DFT results

CoGa2GeO6 (C2/c) was studied in r²SCAN+U shifted to the HSE06 gap, where its zero-frequency electronic refractive index equals 1.91, its optical dielectric constant equals 3.66, its real refractive index (589 nm) equals 1.95, its optical birefringence (λ → ∞) equals 0.038, its birefringence at a wavelength of 589 nm equals 0.037 and its optical absorption edge at 1 μm⁻¹ (direct transitions only) equals 3.83 eV.